[r2SCAN+rVV10] antiperovskite InLa3O (space group Pm-3m): σ_abs/V for a small spherical nanoparticle in water at λ = 400–700 nm = 24 μm²/μm³, σ_abs/V for a small spherical nanoparticle in water at λ = 700–1350 nm = 4.9 μm²/μm³
[r2SCAN] In4Ga5 (space group I4/mmm): σ_abs/V for a small spherical nanoparticle in water at λ = 400–700 nm = 2.8 μm²/μm³, σ_abs/V for a small spherical nanoparticle in water at λ = 700–1350 nm = 0.88 μm²/μm³
[r2SCAN] tetragonal Ga2Pt9Ti (space group P4/mmm): σ_abs/V for a small spherical nanoparticle in water at λ = 400–700 nm = 8.2 μm²/μm³, σ_abs/V for a small spherical nanoparticle in water at λ = 700–1350 nm = 2.9 μm²/μm³
[r2SCAN] tetragonal MgPdScZr (space group P4mm): σ_abs/V for a small spherical nanoparticle in water at λ = 400–700 nm = 18 μm²/μm³, σ_abs/V for a small spherical nanoparticle in water at λ = 700–1350 nm = 3.9 μm²/μm³
[r2SCAN] orthorhombic NiSn2 (space group Cmce): σ_abs/V for a small spherical nanoparticle in water at λ = 400–700 nm = 10 μm²/μm³, σ_abs/V for a small spherical nanoparticle in water at λ = 700–1350 nm = 4.3 μm²/μm³
[r2SCAN] tetragonal Al2PrZn2 (space group I4/mmm): σ_abs/V for a small spherical nanoparticle in water at λ = 400–700 nm = 12 μm²/μm³, σ_abs/V for a small spherical nanoparticle in water at λ = 700–1350 nm = 4.8 μm²/μm³
[r2SCAN+rVV10] CaAgSb2 (space group P4/nmm): σ_abs/V for a small spherical nanoparticle in water at λ = 400–700 nm = 30 μm²/μm³, σ_abs/V for a small spherical nanoparticle in water at λ = 700–1350 nm = 4.6 μm²/μm³
[r2SCAN] hexagonal GaSiY (space group P6_3/mmc): σ_abs/V for a small spherical nanoparticle in water at λ = 400–700 nm = 16 μm²/μm³, σ_abs/V for a small spherical nanoparticle in water at λ = 700–1350 nm = 4.3 μm²/μm³
[r2SCAN] monoclinic C4O3Zr8 (space group C2/m): σ_abs/V for a small spherical nanoparticle in water at λ = 400–700 nm = 24 μm²/μm³, σ_abs/V for a small spherical nanoparticle in water at λ = 700–1350 nm = 5.7 μm²/μm³
[r2SCAN] hexagonal AuN2Sc3 (space group P6_3/mmc): σ_abs/V for a small spherical nanoparticle in water at λ = 400–700 nm = 24 μm²/μm³, σ_abs/V for a small spherical nanoparticle in water at λ = 700–1350 nm = 7.5 μm²/μm³
[r2SCAN] PrPdZn (space group P-62m): σ_abs/V for a small spherical nanoparticle in water at λ = 400–700 nm = 21 μm²/μm³, σ_abs/V for a small spherical nanoparticle in water at λ = 700–1350 nm = 5.8 μm²/μm³
[r2SCAN] hexagonal Al9BaNi2 (space group P6/mmm): σ_abs/V for a small spherical nanoparticle in water at λ = 400–700 nm = 10 μm²/μm³, σ_abs/V for a small spherical nanoparticle in water at λ = 700–1350 nm = 3.6 μm²/μm³